DFT results

CuSbO3F [P-1] | r²SCAN+U | convex hull distance ΔE_hull 125 meV/atom | volumetric mass density 5.79 g/cm3 | ΔE_f with SOC -1.436 eV/atom
germanium-sulfur glass (34 at.% Ge and 66 at.% S) | r²SCAN+rVV10 (remark: a learned potential made the glass) | gravimetric density 2.790 g/cm3 | Young's modulus 17.634 GPa | average CN 2.660 | mean nearest-neighbour bond distance 2.234 Å | per-atom formation energy -0.286 eV/atom
P(010) [Cmce]/MgGeN2(010) [Pna21] interface | r²SCAN+rVV10 with HSE06 band edges | valence band offset E_v(P) − E_v(MgGeN2) 2.68 eV | conduction band offset E_c(P) − E_c(MgGeN2) -1.09 eV
AlZr6Mg [P4/mmm] | GGA-PBEsol | lowest zone-center optical phonon frequency (negative if imaginary) 112.6 cm-1
CrK3Rb3Cl8 [C2/m] | r²SCAN+U+rVV10 | ΔH_f -2.04 eV/atom
NbZr2Si2 [P4/mbm] | r²SCAN | unit-cell parameter a 6.881 Å | lattice constant c 3.747 Å | volumetric mass density 6.206 g/cm3 | mean nearest-neighbour (NN) spacing 2.593 Å | minimum distance from Zr to its nearest neighbors 2.702 Å | distance from zirconium to the furthest atom in its first coordination sphere 2.810 Å
Sr7HfB6O18 [R-3], F-on-O substitution, Wyckoff site 18f, x = 0.01, y = 0.74, z = 0.8 | HSE (remark: further charges may be stable) | E(+1/-1) - E_VBM 4.76 eV | E_CBM - E(+1/-1) 1.37 eV
Pr2(HPO3)3·H2O [P21/c], Ca-on-Pr substitution, Wyckoff position 4e at (0.09, 0.21, 0.46) | r²SCAN with HSE06 band edges (remark: further charges may be stable) | emission linewidth at 300 K for electron capture by the 0 charge state 0.76 eV
GaCrRh2 [P4/mmm] | r²SCAN | EFG tensor eigenvalue V_zz for Rh -0.10 ×10²¹ V/m² | electric field gradient asymmetry η at the rhodium nucleus 0.59 | EFG tensor eigenvalue V_zz for Cr -0.22 ×10²¹ V/m² | electric field gradient asymmetry η at the chromium nucleus 0.00 | absolute value of eQV_zz/h at the chromium nucleus 0.805 MHz | maximum chromium nuclear quadrupole resonance (NQR) frequency 0.402 MHz
Co3VZr2 [P63/mmc] | r²SCAN | total magnetic moment per atom 0.00 μB per atom
Bi4Ni4Ti3 [I-42m] | HSE | volumetric mass density 9.507 g/cm3 | mean nearest-neighbour (NN) spacing 2.541 Å | unit-cell parameter a 5.990 Å | lattice constant c 11.82 Å | average distance from Ni to its 7 nearest neighbors 2.568 Å
LiNaK2TeSe [I212121] | r²SCAN+D4 (remark: doubtful: it includes the strain energy of another functional's geometry) | ΔH_f -1.26 eV/atom